tetragonal MgCo₃Al₂ (P4/mmm) | PBEsol (remark: without LO-TO splitting) | highest phonon wavenumber at q = 0 (without LO–TO splitting) 391 cm-1
gamma''-NbNi3 (I4/mmm), +1% uniaxial strain along [110], other dimensions held | PBEsol (remark: without LO-TO splitting) | highest phonon wavenumber at q = 0 (without LO–TO splitting) 245 cm-1